Rb2AgAs7 (R3) | HSEsol | volume of the unit cell (hexagonal axes, Z = 3) 959.4 Å³
Sn₂AuCa₃ (P4/mmm, tetragonal) | DFT-PBEsol | volume of the unit cell 153.7 Å³ | number of formula units Z 1
Zn₂MgP₂ (P-3m1, trigonal) | r2SCAN+rVV10 | volume of the unit cell 85.50 Å³ | number of atoms in the cell 5 | volume per atom 17.10 Å³
InRbPo (Cmcm, orthorhombic) | DFT-PBEsol | volume of the unit cell 489.6 Å³ | number of atoms in the cell 12 | volume per atom 40.80 Å³
CuLi₄ (I4/mmm, tetragonal) | r2SCAN+SOC | volume of the unit cell (Z = 2) 169.0 Å³
CuK₄P₂ (R-3m, rhombohedral) | PET-OMat-S (machine-learned potential) | volume of the unit cell (hexagonal axes, Z = 3) 714.3 Å³
Au₂Cu₂AgCo₃ (R3m, rhombohedral) | DFT-PBEsol | volume of the unit cell (hexagonal axes, 24 atoms) 319.1 Å³
FeV₂ (Cmcm, orthorhombic) | DFT-r2SCAN | volume of the unit cell 143.8 Å³ | number of formula units Z 4
H₂ScBr₅ (P1, triclinic) | r2SCAN+D3(BJ) | volume of the unit cell 205.0 Å³ | number of formula units Z 1
LaBa₂O₃ (Immm, orthorhombic) | DFT-r2SCAN | volume of the unit cell 234.4 Å³ | number of formula units Z 2
MgAu4S6 (R-3m) | DFT-PBE | volume of the unit cell (hexagonal axes, Z = 3) 877.5 Å³
GaIn₂Sb₃ (Imm2, orthorhombic) | DFT-PBEsol | volume of the unit cell (12 atoms) 389.0 Å³ | volume per atom 32.42 Å³